DFT results

| Formula | Space group | Theory | Remark | Result |
|---|---|---|---|---|
| Ge5Si2C3 | R3m | GFN1-xTB (tight binding) | - | unit cell volume (hexagonal axes, Z = 3) 493.5 Å³ |
| ScTaPd6 | P4/mmm | GGA-PBEsol | - | volume of the conventional unit cell (8 atoms) 120.9 Å³ |
| Na4Ge2Te5 | P-1 | r²SCAN | - | cell volume V 687.9 Å³; number of formula units Z 2 |
| niobium pentoxide | Cm | WC | - | cell volume V 534.3 Å³; number of atoms in the cell 42 |
| InAl3Sb4 | Pmm2 | GGA-PBEsol | - | unit cell volume 243.3 Å³; number of formula units Z 1 |
| La2RuPd | P4/mmm | r²SCAN | - | unit cell volume 93.99 Å³; number of formula units Z 1 |
| LaMnFeGe2 | I-4m2 | r²SCAN | - | unit cell volume 189.2 Å³; number of formula units Z 2 |
| Re2BeSi3 | P3_112 | r²SCAN | - | unit-cell volume 220.3 Å³; number of atoms in the cell 18; volume per atom 12.24 Å³ |
| LaCu5 | F-43m | PET-OMAD-S (machine-learned potential) | - | unit cell volume (24 atoms) 356.4 Å³; volume per atom 14.85 Å³ |
| Fe4Rh5Cu | P4/mmm | r²SCAN | - | volume of the unit cell 132.7 Å³; number of atoms in the cell 10 |
| KGaTe2 | I4/mcm | HSE | - | conventional cell volume 525.9 Å³; number of formula units Z 4 |
| In2AlGaN3Sb | Pm | SOGGA11 | - | volume of the unit cell 135.7 Å³; number of formula units Z 1 |
| Ba2OBr2 | Cmmm | GGA-PBE | - | unit cell volume 314.1 Å³; number of atoms in the cell 10; volume per atom 31.41 Å³ |
| MgNiO2 | Pmmm | rigid-ion Morse (force field) | - | cell volume V (4 atoms) 37.42 Å³; volume per atom 9.356 Å³ |
| zirconium trisulfide | P2_1/m | GFN1-xTB (tight binding) | doubtful: it relaxed to a cell whose proportions differ from the given one's by over 8% | unit cell volume (Z = 2) 151.7 Å³ |
| CsC2O2 | C2/m | r²SCAN | - | conventional cell volume (20 atoms) 376.9 Å³ |